At the r²SCAN level, CoNiPt2 in P-1 shows a volume of the unit cell (8 atoms) of 105.9 Å³.